First-principles data

formula	space group	case	method	remark	result
NiPd6Ti2	Fmmm, #69	-	r2SCAN	-	plasma frequency 3.59 eV; rms Fermi velocity 4.88 ×10⁵ m/s; resistivity times mean free path 20.6 ×10⁻¹⁶ Ω m²; lowest plasma frequency 3.14 eV; highest plasma frequency 4.04 eV; resistivity times mean free path along best axis 16.8 ×10⁻¹⁶ Ω m²
Hf6PtSe2	P31m	S substituting for Se, 1 in 12	GAM	doubtful: it includes the strain energy of another functional's geometry	substitution energy -0.09 eV
B2O6ScY	R-3, #148	holes	r2SCAN + spin-orbit coupling	-	Seebeck coefficient at 600 K (doping 1e+18 per cm³) 803 μV/K; Seebeck coefficient at 600 K (doping 1e+19 per cm³) 605 μV/K; Seebeck coefficient at 600 K (doping 1e+20 per cm³) 407 μV/K; Seebeck coefficient at 600 K (doping 1e+21 per cm³) 214 μV/K
ordered Rb0.5K0.5TlO	Cm, #8	-	r2SCAN	-	highest phonon frequency 441 cm-1; highest longitudinal phonon frequency at gamma 441 cm-1; mean phonon frequency 152 cm-1; Debye temperature of the mean phonon frequency 292 K; widest phonon gap 62 cm-1; zero point energy 28.3 meV/atom
Ni4Pd5Ag	P4/mmm	-	r2SCAN	-	plasma frequency 5.94 eV; rms Fermi velocity 4.14 ×10⁵ m/s; resistivity times mean free path 8.09 ×10⁻¹⁶ Ω m²; lowest plasma frequency 5.31 eV; highest plasma frequency 6.24 eV; resistivity times mean free path along best axis 6.68 ×10⁻¹⁶ Ω m²
ordered Ba3As0.5P1.5	R3, #146	300 K	r2SCAN+rVV10	-	median free path (heat carriers) 24 nm; median speed (heat carriers) 1.4 km/s; median lifetime (heat carriers) 16 ps
quaternary Heusler CoFeMnSi	-	-	r2SCAN	-	formation energy -0.22 eV/atom
AlCu2Y	R-3m, #166	-	r2SCAN	-	electrons per atom (filled shells, Y 4d) 2.2; band centre from the Fermi level (filled shells, Y 4d) -2.38 eV; electrons per atom (filled shells, Cu 3d) 9.7; band centre from the Fermi level (filled shells, Cu 3d) -3.54 eV; electrons per atom (filled shells, Al 3p) 2.8; band centre from the Fermi level (filled shells, Al 3p) -2.77 eV